Crystal; Symmetry; Theory; Result
ThOTe; P4/nmm; r²SCAN+D4; cell volume (Z = 2) 131.0 Å³
tetragonal Hg₂SnGeP₄; I4̄; PBEsol+D3(BJ); "cell volume 366.6 Å³; number of formula units Z 2; volume per atom 22.91 Å³"
monoclinic Y₉CdTaMo₅O₃₂; P2; PBEsol; cell volume (48 atoms) 594.2 Å³
orthorhombic In₃BAs₂Sb₂; Pmm2; PBEsol; "cell volume (8 atoms) 215.3 Å³; volume per atom 26.91 Å³"
tetragonal FeGe₂ (iron digermanide); P4/mmm; r2SCAN; "cell volume 45.90 Å³; number of formula units Z 1; volume per atom 15.30 Å³"
NbIr; P4/mmm; PET-OMAD-S (machine-learned potential); cell volume (Z = 1) 31.13 Å³
triclinic ordered AgSn₀.₂₅Ge₀.₇₅PH₃I₂Br; P1; HSE06; "cell volume 1026 Å³; number of atoms in the cell 36"
tetragonal KGaTe₂; I4/mcm; r²SCAN+rVV10; "cell volume 503.7 Å³; number of formula units Z 4"